Computed values

Be1 Cr1 Na1 Se3 (Cmcm) was studied in r2SCAN meta-GGA, where its energy above the hull (EAH) equals 64 meV per atom, its E_coh equals 3.64 eV per atom and its ρ equals 4.40 g cm⁻³.